DFT results

Ta3W2Ru (P4/mmm), (110) surface, 6.8 Å film / PBEsol / work function 4.80 eV
MnCoAl2 (I4/mmm) / phonons alone in PBEsol, with the spins held in order, at 300 K / phonon-limited resistivity at 300 K 34.95 μΩ cm / phonon-limited mean free path of electrons at 300 K 5.1 nm
ZrPd4Zn3 (R-3m) / r2SCAN / electrons per atom (filled shells, Zr 4d) 3.0 / band centre from the Fermi level (filled shells, Zr 4d) -3.11 eV / electrons per atom (filled shells, Pd 4d) 9.4 / band centre from the Fermi level (filled shells, Pd 4d) -3.51 eV / electrons per atom (filled shells, Zn 3d) 10 / band centre from the Fermi level (filled shells, Zn 3d) -7.43 eV
non-crystalline Hf0.74Si0.26O2 / r2SCAN+rVV10 (remark: a learned potential made the glass) / density 7.42 g/cm³
low-temperature monoclinic BaBiO3 (P21/c) / r2SCAN+SOC (remark: The undoped crystal's own electrons and holes change the coefficient by 10 μV/K or more up to 10¹⁸ per cm³ at 300 K, up to 10²⁰ at 600 K and up to 10²⁰ at 900 K, and the second set's often at heavier doping and lower temperature too. Those values, of which some even have their sign reversed, hang on the gap, and on giving electrons and holes the same relaxation time. r2SCAN usually makes a gap too narrow. HSE06 gives these bands a gap of 0.60 eV) / undoped Seebeck coefficient (best conducting, 300 K) -120 μV/K / undoped Seebeck coefficient (best conducting, 600 K) -69 μV/K / undoped Seebeck coefficient (best conducting, 900 K) -62 μV/K / undoped Seebeck coefficient (second, 300 K) 59 μV/K / undoped Seebeck coefficient (second, 600 K) 26 μV/K / undoped Seebeck coefficient (second, 900 K) -5 μV/K
Sr2Cu2Ga3 (C2/m) / r2SCAN / colour CIELAB (L*) 80 / colour CIELAB (a*) -1 / colour CIELAB (b*) 6 / colour CIELAB (C*) 6
Zr2TeSe2 (Immm) / r2SCAN+rVV10 / plasma frequency 4.07 eV / rms Fermi velocity 5.59 ×10⁵ m/s / resistivity times mean free path 17.5 ×10⁻¹⁶ Ω m² / lowest plasma frequency 2.15 eV / highest plasma frequency 5.73 eV / resistivity times mean free path along best axis 9.97 ×10⁻¹⁶ Ω m²
Mg3Ag6Al2 (P-1) / r2SCAN / states at the Fermi level per eV per atom of its element (Ag 4d) 0.035 / states at the Fermi level per eV per atom of its element (Al 3p) 0.34
La5CoIn2 (Pbam) / r2SCAN / bulk modulus 40 GPa
Ni9Si4B2 (I-42m) / r2SCAN / field gradient Vzz (Si) 3.95 ×10²¹ V/m² / field gradient's asymmetry (Si) 0.13 / field gradient Vzz (B) 0.63 ×10²¹ V/m² / field gradient's asymmetry (B) 0.18 / quadrupole coupling size (B) 0.615 MHz / highest NQR line (B) 0.309 MHz
Ba2MgZrS5 (Cmc2_1) / r2SCAN+rVV10 / nearest neighbours (Mg–S) 2.36 Å / nearest neighbours (Zr–S) 2.47 Å / nearest neighbours (Ba–S) 3.04 Å
YOBr/SnS bilayer / HSE06 with r2SCAN's spin-orbit shift / computed lower sheet's gap 2.13 eV / computed upper sheet's gap 5.89 eV